{"formula": "Ga7Rb", "sg": "R-3m, no. 166", "xc": "r2SCAN", "rigidity modulus [GPa]": 22.5, "Young's modulus (Y) [GPa]": 57.9, "Poisson ratio (ν)": 0.29, "calculated density [g/cm3]": 5.30, "bulk modulus B [GPa]": 45.4, "universal anisotropic index": 0.85}
{"formula": "CsCmNb2O7", "sg": "Pmc2_1, no. 26", "xc": "r2SCAN", "valence-band separation E_v1 − E_v2 within the VBM spin channel [eV]": 0.27}
{"formula": "Sr2Rh2ZnGa", "sg": "Ibam", "xc": "r2SCAN", "Drude plasma frequency [eV]": 3.56, "Fermi velocity v_F (rms) [×10⁵ m/s]": 5.77, "λ × ρ_0 [×10⁻¹⁶ Ω m²]": 24.2, "lowest plasma frequency ω_p [eV]": 1.96, "Drude plasma energy (maximum over directions) [eV]": 4.14, "resistivity–mean free path product along the best axis [×10⁻¹⁶ Ω m²]": 18.5}
{"formula": "IrNb2Rh", "sg": "P4/mmm, no. 123", "xc": "r2SCAN", "N(E_F) with SOC [per eV per atom]": 0.79, "binding energy per atom relative to free atoms (SOC included) [eV atom⁻¹]": 6.61}
{"formula": "Al2Ge3Sr3", "sg": "Cmcm, no. 63", "xc": "r2SCAN", "enthalpy of formation [eV atom⁻¹]": -0.6}
{"formula": "CrSb5Ti10", "sg": "I422, no. 97", "xc": "r2SCAN", "Ti 3d contribution to N(E_F) in states per eV per Ti atom": 1.04, "Cr 3d contribution to N(E_F) in states per eV per Cr atom": 0.78, "Sb 5s contribution to N(E_F) in states per eV per Sb atom": 0.008, "Sb 5p contribution to N(E_F) in states per eV per Sb atom": 0.073}
{"formula": "Fm-3m PbS (100) on a P6_3mc CdS (10-10) substrate, fit 3", "xc": "r2SCAN+rVV10 with HSE06 band edges", "valence band offset E_v(film) − E_v(substrate) [eV]": 1.54, "conduction band offset E_c(film) − E_c(substrate) [eV]": -0.210}
{"formula": "Co4P4Sc3(121) slab", "sg": "Immm, no. 71", "xc": "r2SCAN", "surface formation energy [J/m2]": 1.5}